At the PBEsol+U level, Ba2UZnO6 (space group Fm-3m) shows a volume of the unit cell (Z = 4) of 585.4 Å³.
According to HSE06+D3, YNbOTe2 (space group R-3m) has a cell volume V (hexagonal axes) of 621.6 Å³ and a number of formula units Z of 6.
At the DFT-r2SCAN level, monoclinic Sn4CoPd2 (space group #12) shows a volume of the conventional unit cell of 280.3 Å³ and a number of atoms in the cell of 14.
According to DFT-r2SCAN, tetragonal Cd5CuRh4 (space group #83) has a cell volume (10 atoms) of 161.5 Å³.
At the DFT-r2SCAN level, NiCuSb2 (space group P-3m1) shows a volume of the unit cell (Z = 1) of 73.08 Å³.
At the SOGGA level, tetragonal Sn6Pd (space group #123) shows a cell volume of 170.2 Å³, a number of formula units Z of 1 and a volume per atom of 24.32 Å³.
According to r2SCANh, beta-Zn2V2O7 (space group C2/m) has a unit cell volume of 265.5 Å³ and a number of formula units Z of 2.
According to DFT-PBEsol, rhombohedral V3W2NbC3 (space group #146) has a volume of the unit cell (hexagonal axes, 27 atoms) of 316.1 Å³.
At the DFT (LDA) level, monoclinic SnTiS4 (space group #14) shows a unit cell volume (Z = 2) of 221.6 Å³ and a volume per atom of 18.47 Å³.
According to PET-OMAD-S (machine-learned potential), orthorhombic HgAg2SiS2Te2 (space group #42) has a unit-cell volume of 836.6 Å³, a number of formula units Z of 4 and a volume per atom of 26.15 Å³.
According to DFT-PBEsol, Cs3KNiO4 (space group Cm) has a unit cell volume of 389.3 Å³ and a number of formula units Z of 2.
At the DFT-HSE06 level, monoclinic ordered Ga0.5Al0.5P0.75Sb0.25 (space group #8) shows a unit-cell volume (16 atoms) of 358.4 Å³.
According to r2SCAN+SOC, orthorhombic PtTaSi (space group #62) has a cell volume V (Z = 4) of 180.5 Å³.
At the DFT-r2SCAN level, orthorhombic ordered In0.5Al0.5P0.5As0.5 (space group #25) shows a unit-cell volume of 96.74 Å³ and a number of atoms in the cell of 4.
According to DFT-r2SCAN, Al2Hf5N3 (space group R-3m) has a cell volume V (hexagonal axes, Z = 3) of 443.7 Å³ and a volume per atom of 14.79 Å³.
At the DFT-PBEsol level, Ti2TaAl (space group Fm-3m) shows a unit-cell volume (16 atoms) of 261.0 Å³ and a volume per atom of 16.31 Å³.